compound; space group; theory; remark; result
CaZn2P2; P-3m1; HSE06+SOC; -; S (undoped, 900 K) -155 μV K⁻¹
Ga2SiSe; I-42d; HSE06+SOC; -; S (undoped, 900 K) -364 μV K⁻¹
Ca3GaN3; P63/m; r²SCAN+SOC; The undoped crystal's own electrons and holes change the coefficient by 10 μV/K or more up to 10¹⁸ per cm³ at 900 K, and the second set's often at heavier doping and lower temperature too. Those values hang on the gap, and on giving electrons and holes the same relaxation time. r2SCAN usually makes a gap too narrow. HSE06 gives these bands a gap of 1.86 eV; S (undoped, 900 K) -554 μV K⁻¹
CdZn3O4; P3m1; HSE06+SOC; -; "Sa (undoped, 900 K) -714 μV K⁻¹; undoped thermopower at 900 K with ∇T along c -958 μV K⁻¹"
SnTe; Pnma; r²SCAN+SOC; The undoped crystal's own electrons and holes change the coefficient by 10 μV/K or more up to 10¹⁸ per cm³ at 300 K, up to 10¹⁹ at 600 K and up to 10²⁰ at 900 K, and the second set's often at heavier doping and lower temperature too. Those values, of which some even have their sign reversed, hang on the gap, and on giving electrons and holes the same relaxation time. r2SCAN usually makes a gap too narrow. HSE06 gives these bands a gap of 0.37 eV; "S (undoped, 600 K) -82 μV K⁻¹; S (undoped, 900 K) -84 μV K⁻¹"
RhTaO4; I41md; r²SCAN+SOC; The undoped crystal's own electrons and holes change the coefficient by 10 μV/K or more up to 10¹⁸ per cm³ at 900 K, and the second set's often at heavier doping and lower temperature too. Those values hang on the gap, and on giving electrons and holes the same relaxation time. r2SCAN usually makes a gap too narrow. HSE06 gives these bands a gap of 2.72 eV; "Sa (undoped, 600 K) 281 μV K⁻¹; Sa (undoped, 900 K) 196 μV K⁻¹; undoped thermopower at 600 K with ∇T along c 70 μV K⁻¹; undoped thermopower at 900 K with ∇T along c 62 μV K⁻¹"
K2SiP2; Ibam; r²SCAN+SOC; -; "Sa (undoped, 900 K) -905 μV K⁻¹; b-axis Seebeck coefficient αb (undoped, T = 900 K) -373 μV K⁻¹; undoped thermopower at 900 K with ∇T along c 14 μV K⁻¹"
NaBeAs; P63/mmc; r²SCAN+SOC; -; Sa (undoped, 900 K) 192 μV K⁻¹
Ba3Bi2O6; I4/mmm; r²SCAN+SOC; The undoped crystal's own electrons and holes change the coefficient by 10 μV/K or more up to 10¹⁸ per cm³ at 600 K and up to 10¹⁹ at 900 K, and the second set's often at heavier doping and lower temperature too. Those values hang on the gap, and on giving electrons and holes the same relaxation time. r2SCAN usually makes a gap too narrow. HSE06 gives these bands a gap of 1.00 eV; "Sa (undoped, 600 K) 233 μV K⁻¹; Sa (undoped, 900 K) 168 μV K⁻¹; undoped thermopower at 600 K with ∇T along c -565 μV K⁻¹; undoped thermopower at 900 K with ∇T along c -338 μV K⁻¹"
orthorhombic PdSe2; Pbca; r²SCAN+SOC; The undoped crystal's own electrons and holes change the coefficient by 10 μV/K or more up to 10²⁰ per cm³ at 300 K, up to 10²⁰ at 600 K and up to 10²⁰ at 900 K, and the second set's often at heavier doping and lower temperature too. Those values, of which some even have their sign reversed, hang on the overlap, and on giving electrons and holes the same relaxation time. r2SCAN can close a real gap. HSE06 gives these bands a gap of 0.57 eV; "undoped thermopower at 300 K with ∇T along c 108 μV K⁻¹; undoped thermopower at 600 K with ∇T along c 109 μV K⁻¹; undoped thermopower at 900 K with ∇T along c 106 μV K⁻¹"
wurtzite-stannite Cu2CdGeS4; -; r²SCAN+SOC; The undoped crystal's own electrons and holes change the coefficient by 10 μV/K or more up to 10¹⁹ per cm³ at 900 K, and the second set's often at heavier doping and lower temperature too. Those values hang on the gap, and on giving electrons and holes the same relaxation time. r2SCAN usually makes a gap too narrow. HSE06 gives these bands a gap of 1.67 eV; "S (undoped, 600 K) -520 μV K⁻¹; S (undoped, 900 K) -351 μV K⁻¹"
BaSrMgSb2; Cmc21; r²SCAN+SOC; The undoped crystal's own electrons and holes change the coefficient by 10 μV/K or more up to 10¹⁸ per cm³ at 900 K, and the second set's often at heavier doping and lower temperature too. Those values hang on the gap, and on giving electrons and holes the same relaxation time. r2SCAN usually makes a gap too narrow. HSE06 gives these bands a gap of 0.86 eV; "Sa (undoped, 600 K) -459 μV K⁻¹; Sa (undoped, 900 K) -337 μV K⁻¹; b-axis Seebeck coefficient αb (undoped, T = 900 K) -60 μV K⁻¹; undoped thermopower at 600 K with ∇T along c 319 μV K⁻¹; undoped thermopower at 900 K with ∇T along c 202 μV K⁻¹"
InGeSe; R-3m; HSE06+SOC; -; "Sa (undoped, 600 K) -570 μV K⁻¹; Sa (undoped, 900 K) -395 μV K⁻¹; undoped thermopower at 900 K with ∇T along c 34 μV K⁻¹"
kravtsovite (PdAg2S); -; r²SCAN+SOC; The undoped crystal's own electrons and holes change the coefficient by 10 μV/K or more up to 10²¹ per cm³ at 300 K, up to 10²¹ at 600 K and up to 10²¹ at 900 K, and the second set's often at heavier doping and lower temperature too. Those values, of which some even have their sign reversed, hang on the overlap, and on giving electrons and holes the same relaxation time. r2SCAN can close a real gap. HSE06 gives these bands no gap; "undoped thermopower at 300 K with ∇T along c 0 μV K⁻¹; undoped thermopower at 600 K with ∇T along c -1 μV K⁻¹; undoped thermopower at 900 K with ∇T along c -2 μV K⁻¹"
Li4Ba3Sb4; Immm; r²SCAN+SOC; The undoped crystal's own electrons and holes change the coefficient by 10 μV/K or more up to 10²⁰ per cm³ at 300 K, up to 10²⁰ at 600 K and up to 10²⁰ at 900 K, and the second set's often at heavier doping and lower temperature too. Those values, of which some even have their sign reversed, hang on the overlap, and on giving electrons and holes the same relaxation time. r2SCAN can close a real gap. HSE06 gives these bands a gap of 0.02 eV; "S (undoped, 300 K) 2 μV K⁻¹; S (undoped, 600 K) 3 μV K⁻¹; S (undoped, 900 K) -3 μV K⁻¹"
SrZn2P2; P-3m1; HSE06+SOC; -; "Sa (undoped, 900 K) -262 μV K⁻¹; undoped thermopower at 900 K with ∇T along c 561 μV K⁻¹"